Calculated properties

Formula & Symmetry & Theory & Remark & Result \\
\hline
TiMnRhGe & #216 & MS2 & - & volume of the conventional unit cell (16 atoms) 209.0 Å³; volume per atom 13.06 Å³ \\
NaO2Cl & Cmcm & DFT (r2SCAN) & - & cell volume 241.2 Å³; number of formula units Z 4 \\
NaCaLaSb2 & #11 & DFT (r2SCAN) & - & unit cell volume 341.9 Å³; number of atoms in the cell 10 \\
MgSc2ZrO6 & #146 & AM05 & - & volume of the conventional unit cell (hexagonal axes) 348.8 Å³; number of formula units Z 3; volume per atom 11.63 Å³ \\
LaYTaNbO8 & #5 & optB88-vdW & - & unit cell volume 317.7 Å³; number of formula units Z 2 \\
ordered SrRu2GeAs0.5P0.5 & #38 & PET-OMAD-S (machine-learned potential) & - & unit-cell volume 365.4 Å³; number of atoms in the cell 20 \\
MoN (molybdenum mononitride) & #194 & DFT (r2SCAN) & - & unit-cell volume (Z = 4) 79.92 Å³ \\
LaPdGa2Al4 & P4/mmm & DFT (r2SCAN) & - & unit cell volume (Z = 1) 150.8 Å³ \\
Ge32SbSe31 & #221 & DFT (r2SCAN) & - & volume of the unit cell 1420 Å³; number of atoms in the cell 64 \\
CoNi4Al5 & #123 & PET-OMat-S (machine-learned potential) & - & unit cell volume (Z = 1) 119.4 Å³ \\
K3ClBr2 & P-3m1 & DFT (LDA) & - & unit cell volume 185.7 Å³; number of atoms in the cell 6 \\
MnFe7N2 & #139 & DFT (PBEsol) & not the ground state; doubtful: two programs disagree under PBEsol & volume of the conventional unit cell (20 atoms) 202.3 Å³ \\
spiroffite-type Co2Te3O8 & - & PBE+U & - & unit-cell volume 788.8 Å³; number of formula units Z 4; volume per atom 15.17 Å³ \\
MnNi2Bi & #123 & DFT (PBEsol) & doubtful: it relaxed to a cell whose proportions differ from the given one's by over 8% & unit cell volume 56.81 Å³; number of atoms in the cell 4 \\
LiMgPdSn-type TiFeCoAl & - & DFT (r2SCAN) & - & volume of the unit cell (Z = 4) 191.2 Å³ \\
B2 TiFe & - & DFT (LDA) & - & conventional cell volume (2 atoms) 24.08 Å³ \\
Ta2NbSi6 & #21 & DFT (PBE) & - & unit cell volume 264.3 Å³; number of atoms in the cell 18 \\
Ni2P & P-62m & DFT (PBEsol) & - & unit cell volume (9 atoms) 96.84 Å³ \\
Ca3SbN & Pm-3m & DFT (r2SCAN) & - & cell volume (Z = 1) 113.8 Å³; volume per atom 22.77 Å³ \\
Nb2Se9 & #2 & r²SCAN+rVV10 & - & cell volume V (22 atoms) 571.1 Å³ \\
RbAgSe & P4/nmm & PET-MAD-S 1.6 (machine-learned potential) & - & conventional cell volume 169.7 Å³; number of formula units Z 2 \\
LaLuSiO5 & P21/c & DFT (r2SCAN) & - & unit cell volume (Z = 4) 430.1 Å³ \\
AgIrTe2 & R-3m & r²SCAN+rVV10 & - & conventional cell volume (hexagonal axes) 326.9 Å³; number of formula units Z 3; volume per atom 27.24 Å³ \\
RhCo4 & #87 & SevenNet-0 (machine-learned potential) & - & cell volume V (Z = 2) 114.6 Å³ \\
InGa2As3 & #44 & GFN1-xTB (tight binding) & - & cell volume V 292.7 Å³; number of formula units Z 2 \\
Ga2NAs & R3m & DFT (r2SCAN) & - & unit cell volume (hexagonal axes, Z = 3) 201.3 Å³ \\
CoTe2 & Pnnm & PET-OMat-S (machine-learned potential) & - & volume of the unit cell 131.9 Å³; number of formula units Z 2 \\
V4Al5 & #139 & DFT (PBEsol) & - & volume of the unit cell (Z = 2) 253.8 Å³ \\
La2In3Bi3 & #47 & r²SCAN+rVV10 & - & cell volume (Z = 1) 231.0 Å³ \\
Y2Pt2SiTe & #160 & DFT (PBEsol) & - & unit-cell volume (hexagonal axes) 399.0 Å³; number of atoms in the cell 18; volume per atom 22.16 Å³ \\
PbIF (lead fluoroiodide) & #129 & hybrid DFT (HSE06) & - & cell volume (Z = 2) 174.9 Å³ \\
Ga3AsSb2 & I-4m2 & PET-OMat-S+D3(BJ) (machine-learned potential) & - & conventional cell volume 321.5 Å³; number of atoms in the cell 12 \\